| formula | symmetry | functional | result | measured |
|---|---|---|---|---|
| C7H6Cl2N2S | P-1 | HSE06 | theoretical minimum direct band gap 4.28 eV; theoretical E_gap with SO coupling 4.17 eV | - |
| MgZn2As2O8 | P21/c | HSE06 | theoretical minimum direct band gap 5.05 eV; theoretical E_gap with SO coupling 4.93 eV; density ρ 4.13 g/cm3; decomposition energy (negative if stable) -5 meV/atom | - |
| InBa2Ge | P21/m | r2SCAN | theoretical minimum direct band gap 0.33 eV | - |
| AgP2 | P21/c | HSE06 | theoretical minimum direct band gap 1.34 eV; density ρ 4.94 g/cm3; decomposition energy (negative if stable) 0 meV/atom | density = 5.01 g/cm³ |
| SnLiCsCl4 | P21/m | r2SCAN+rVV10 | theoretical minimum direct band gap 3.44 eV; theoretical E_gap with SO coupling 3.35 eV | - |
| InHg2KSe4 | I222 | HSE06 | theoretical minimum direct band gap 2.31 eV; theoretical E_gap with SO coupling 2.07 eV; theoretical minimum direct band gap with spin-orbit coupling 2.21 eV | - |
| WMnCa2N4 | Pmn21 | HSE06 | theoretical minimum direct band gap 3.14 eV; theoretical E_gap with SO coupling 3.02 eV | - |
| La10MgTi7O30 | P3 | HSE06 | theoretical minimum direct band gap 3.81 eV; theoretical E_gap with SO coupling 3.72 eV | - |
| Mg2Si2As3P | C2 | r2SCANh | theoretical minimum direct band gap 1.96 eV; theoretical E_gap with SO coupling 1.93 eV; density ρ 3.31 g/cm3; decomposition energy (negative if stable) 2 meV/atom | - |
| C9H11N3O2S | Cc | HSE06 | theoretical minimum direct band gap 3.33 eV; theoretical E_gap with SO coupling 3.33 eV | - |
| GaIrCl6 | C2 | r2SCAN+rVV10 | theoretical minimum direct band gap 2.60 eV; theoretical E_gap with SO coupling 2.50 eV | - |
| C8H12Cd2O11 | P-1 | HSE06 | theoretical minimum direct band gap 6.16 eV; theoretical E_gap with SO coupling 6.16 eV | - |
| InCs3O3 | C2/m | HSE06 | theoretical minimum direct band gap 3.70 eV; theoretical E_gap with SO coupling 3.68 eV | - |
| ottemannite Sn2S3 | - | HSE06 | theoretical minimum direct band gap 1.31 eV; theoretical E_gap with SO coupling 1.24 eV | band gap = 1.09 eV |
| BiAg2YSe4 | P2/m | HSE06 | theoretical minimum direct band gap 1.53 eV; theoretical E_gap with SO coupling 0.66 eV; theoretical minimum direct band gap with spin-orbit coupling 1.27 eV | - |
| AlScO3 | R3c | r2SCAN | theoretical minimum direct band gap 5.38 eV | - |
| GaCdAgTe3 | Cm | HSE06 | theoretical minimum direct band gap 0.75 eV; theoretical E_gap with SO coupling 0.60 eV; theoretical minimum direct band gap with spin-orbit coupling 0.60 eV | - |
| GeSi2Se6 | P-4n2 | r2SCAN+rVV10 | theoretical minimum direct band gap 1.10 eV | - |
| LiGdO2 | Pnma | r2SCAN | theoretical minimum direct band gap 4.71 eV | - |
| MoV2O7 | P21 | r2SCAN+U+rVV10 | theoretical minimum direct band gap 0.72 eV | - |
| Ga2Mn3Cl8 | C2/m | r2SCAN+U+rVV10 | theoretical minimum direct band gap 3.81 eV | - |
| Ba4GeSeBr2 | P2/m | HSE06 | theoretical minimum direct band gap 0.22 eV; theoretical E_gap with SO coupling 0.21 eV; theoretical minimum direct band gap with spin-orbit coupling 0.21 eV | - |
| PbNa2P4O12 | P4/nbm | r2SCAN | theoretical minimum direct band gap 5.63 eV; theoretical E_gap with SO coupling 5.03 eV | - |
| UCaLi2Cl8 | P-1 | HSE06 | theoretical minimum direct band gap 3.28 eV | - |